MnFeNi4Ga2 in P4/mmm by HISS → net magnetic moment 9.16 μB/formula unit
tetragonal GaPSe$_{4}$ in No. 82 by DFT-r2SCAN → total spin moment 0.00 μB per formula unit
tetragonal ZnCo$_{4}$O$_{5}$ in No. 82 by r²SCAN+U → total spin moment 0.00 μB/formula unit
triclinic C$_{14}$H$_{20}$MnN$_{2}$O$_{10}$ in No. 2 by optB88-vdW → magnetic moment 5.00 μB/formula unit
orthorhombic PtCo$_{3}$Si$_{4}$ in No. 38 by DFT-PBEsol (remark: another spin order may be lower) → net magnetic moment 1.31 μB per formula unit
hexagonal potassium hexafluoromanganate by r²SCAN+U → net magnetic moment 3.00 μB/formula unit
tetragonal CaRhCoP$_{2}$ in No. 119 by PBEsol+SOC (remark: other calculations of this phase find no net moment) → magnetic moment per formula unit 0.87 μB
Rh2Co3Al5 in P-6m2 by DFT (LDA) (remark: another spin order may be lower) → total magnetic moment per formula unit 5.30 μB